DFT results

Crystal  Symmetry  System  Theory  Remark  Result
C5H14AsNO4  P21  -  r2SCAN+rVV10  -  distance to the convex hull 100 meV per atom; cohesive energy Ec 4.13 eV per atom; ρ_calc 1.81 g cm⁻³
tetragonal CdGeAs2(101)/hexagonal MoSe2(0001)  -  -  r2SCAN+rVV10  -  interface separation energy 0.233 J/m^2; shortest interatomic distance across the interface 3.14 angstrom; interfacial dipole energy 0.00116 eV
MoV2Ti2  C2/m  -  r2SCAN meta-GGA  -  main component Vzz of the EFG tensor at Ti -1.35 ×10²¹ V/m²; titanium electric field gradient (EFG) asymmetry parameter 0.48; magnitude of the Ti quadrupole coupling constant 8.06 MHz; highest-frequency Ti NQR line 1.69 MHz; main component Vzz of the EFG tensor at V 1.56 ×10²¹ V/m²; vanadium electric field gradient (EFG) asymmetry parameter 0.01
SbO5P  C2/c  -  r2SCAN meta-GGA  without LO-TO splitting  maximum zone-center phonon frequency (no LO-TO splitting) 1117 cm-1
ordered Ag3Ta0.5Nb0.5S4  P-4m2  -  r2SCAN+rVV10  -  K/μ 2.39; longitudinal wave velocity 3.01 km s⁻¹; shear wave velocity 1.56 km s⁻¹; average acoustic velocity 1.75 km s⁻¹; TD 173 K; theoretical minimum κL 0.38 W/mK
ZnK2H4  Pnma  -  r2SCAN meta-GGA  -  H rms displacement from equilibrium along a, ⟨u_a²⟩^(1/2), at 298 K 0.209 angstrom; square root of the b-axis mean-square displacement of H at 298 K 0.217 angstrom; rms thermal displacement of H atoms parallel to c at 298 K 0.219 angstrom
Ca(001) on Hf-ended HfB2(0001) (aluminium diboride structure)  -  -  r2SCAN+rVV10  -  work of interfacial separation per unit area 1.96 J/m^2; metal–substrate work of adhesion Wa (not exceeding 2σ_metal) 1.10 J/m^2; Young's contact angle 0 deg; interface spacing 2.96 angstrom
Zr2MnNa2S6  C2/m  -  r2SCAN meta-GGA  -  mean Mn spin moment together with the spin it induces in its surroundings 5 Bohr magnetons
Ag4Mg6Ba  P-6m2  (0001)-oriented surface, outermost layer Mg3Ag3, subsurface BaMg3Ag  r2SCAN meta-GGA  -  electron work function 3.79 eV
In3AuY8  P63mc  -  r2SCAN meta-GGA  -  electronic density of states N(EF) with SO coupling 0.75 per eV per atom
YRbSiO4  P21/m  -  r2SCAN meta-GGA  -  main component Vzz of the EFG tensor at Rb 4.08 ×10²¹ V/m²; rubidium electric field gradient (EFG) asymmetry parameter 0.98; magnitude of the Rb quadrupole coupling constant 13.2 MHz; highest-frequency Rb NQR line 7.57 MHz; main component Vzz of the EFG tensor at Y 7.53 ×10²¹ V/m²; yttrium electric field gradient (EFG) asymmetry parameter 0.31
NpTlLiI6  P-31c  -  r2SCAN+U  -  I 5p orbital occupancy per atom 5.3; band center ε_5p − E_VBM of occupied I states -1.43 eV
Ca5ZnGa2  I4/mcm  -  r2SCAN meta-GGA  -  site-resolved magnetic moment (Zn) 0.27 Bohr magnetons
Ga4MgLa5  P4/mmm  -  r2SCAN meta-GGA  -  density of electronic states at εF 0.66 per eV per atom
GaPTeS3  P1  -  r2SCAN+rVV10  -  elastic modulus c45 0.6 GPa; elastic modulus c46 4.1 GPa; elastic modulus c56 2.8 GPa
Ni3CaB2  P6422  -  r2SCAN meta-GGA  -  ⟨ε2^inter⟩ (800–2500 nm) 39